Compound, Symmetry, Case, Method, Remark, Result, measured
Co2AgS4, Fd-3m, -, r2SCAN, -, formation energy -0.42 eV atom⁻¹, -
FeAuO, Cm, -, r2SCAN, -, Js 0.53 T; spin polarisation at the Fermi level -12 %, -
Ba5Pt, Cm, -, r2SCAN, -, Bader volume averaged over Ba sites 55.5 Å^3; Bader volume averaged over Pt sites 47.4 Å^3, -
LaY5Te6, C2/m, -, r²SCAN+rVV10, -, shortest Y–Te bond length 3.02 Å; shortest La–Te bond length 3.17 Å, -
LaOF (001) [P4/nmm]/CaSnO3 (010) [Pnma] interface, -, -, r²SCAN+rVV10, -, work of separation per unit area 2.18 J/m2; shortest film–substrate distance 2.04 Å; interface dipole Δ 0.12 eV, -
Fm-3m K2SiF6(111) on R-3m Sr3V2O8(0001), -, -, r²SCAN+rVV10, -, work of separation per unit area 0.855 J/m2; shortest film–substrate distance 2.66 Å; interface dipole Δ 0.393 eV, -
Ca2Cu2SiGe, P-6m2, -, PET-OMAD-S (machine-learned potential), -, lowest zone-centre optic mode frequency (negative when imaginary) 76.01 cm^-1, -
ordered Mg0.5Cd0.5Te0.75S0.25, Cm, -, r2SCAN, -, electron band mass 0.19 m0, -
Pd12AuB4, Im-3, -, r2SCAN, -, PDOS(EF) of palladium 4d orbitals per eV per atom of Pd 0.28; PDOS(EF) of gold 5d orbitals per eV per atom of Au 0.20; PDOS(EF) of boron 2p orbitals per eV per atom of B 0.27, -
ordered ZnSnAs1.5Sb0.5, C2, -, HISS, -, V/N 26.4 Å³ per atom, -
ordered Ba0.5Ca0.5O, Pnma, point defect V_{Ba}, r²SCAN with HSE06 band edges, further charges may be stable, number of unpaired electrons (q = +2) 0.00; number of unpaired electrons (q = -1) 1; number of unpaired electrons (q = -2) 0.00, -
Co4RhIr, Immm, -, r2SCAN, -, reflectance at 450 nm 65 %; reflectance at 550 nm 67 %; reflectance at 633 nm 67 %; reflectance at 650 nm 67 %, -
Ba7SrTi8O24, I4mm, "Sr 3d core level, reference: strontium, in space group 225", r2SCAN, -, binding energy relative to the valence band maximum 131.62 eV; core-electron binding energy shift (ΔCEBE) -2.58 eV; initial-state core-level shift -4.15 eV; final-state screening contribution to the chemical shift 1.57 eV, -
Mn3Cr2Te8, P-3m1, -, r²SCAN+rVV10, -, plasma frequency 2.33 eV; square root of the mean-square Fermi velocity 3.66 ×10⁵ m/s; interconnect figure of merit ρλ 36.1 ×10⁻¹⁶ Ω m²; plasma frequency along the direction where it is lowest 1.94 eV; maximum plasma frequency 2.50 eV; electrical resistivity times electron mean free path (ρ·λ) for transport along the best axis 31.2 ×10⁻¹⁶ Ω m², -
PdCuAsO (100), P4/nmm, 5.8 Å thin film, PBEsol, -, calculated electronic band gap 0.00 eV, -
vanadium aluminum carbide MAX phase, P63/mmc, -, LAK, -, aggregate shear modulus 138 GPa; polycrystalline Young's modulus E 332 GPa; isotropic Poisson's ratio 0.204; second-order elastic constant C11 353 GPa; second-order elastic constant C12 94.3 GPa; second-order elastic constant C13 110 GPa, "shear modulus 116 GPa, Young's modulus 283 GPa (211 MAX phase), Poisson's ratio 0.2 (211 MAX phase)"